1. orthorhombic Zn$_{7}$Co$_{5}$Mg [Imm2, orthorhombic]: DFT (r2SCAN) M$_{tot}$ 7.13 μB per formula unit
2. tetragonal FeRuV$_{2}$ [P4/mmm, tetragonal]: RPBE magnetic moment 1.25 μB per formula unit
3. tetragonal AuRb$_{4}$O$_{4}$ [I4/m, tetragonal]: DFT (r2SCAN) total spin moment per formula unit 1.00 μB
4. tetragonal PbHg$_{2}$Er [P4/mmm, tetragonal]: r2SCAN+rVV10 (remark: 4f moments left out) net magnetic moment 0.00 μB per formula unit
5. hexagonal MnMg$_{6}$As$_{2}$ [P$\bar{6}$2c, hexagonal]: DFT (r2SCAN) (remark: not the ground state) net magnetic moment 3.53 μB per formula unit
6. La2MnGaO6 [C2/m]: DFT (r2SCAN) M$_{tot}$ 0.00 μB per formula unit
7. NbCo2 [Immm]: DFT (LDA) net magnetic moment 1.18 μB per formula unit
8. rhombohedral Ru$_{13}$Cr$_{3}$Si$_{16}$ [R3, rhombohedral]: DFT (r2SCAN) magnetic moment 6.10 μB/formula unit
9. rhombohedral LuGaB$_{2}$O$_{6}$ [R$\bar{3}$, rhombohedral]: DFT (PBE) magnetic moment 0.00 μB per formula unit
10. rhombohedral CrP$_{2}$Se$_{6}$ [R3, rhombohedral]: r2SCAN+rVV10 total magnetic moment per formula unit 2.00 μB
11. tetragonal Al$_{5}$Cu$_{6}$Ba [I$\bar{4}$2d, tetragonal]: DFT (r2SCAN) total magnetic moment per formula unit 0.00 μB
12. Ag3Zn5Al3 [R3m]: DFT (r2SCAN) net moment 0.00 μB/formula unit